According to r2SCAN+rVV10, Ba2CdSe3 (Pnma) has an EB of the lowest-lying exciton with ionic screening included of 0.0335 eV, a ground-state exciton radius with lattice screening of 18.5 Å, a phonon energy ħω below which 90% of the lattice screening arises of 26 meV, a relative weakening of the lowest-lying exciton's binding by ionic polarisation of 59 % and a binding energy of the direct exciton normalized to the energy of the highest-lying polar phonon modes of 1.31.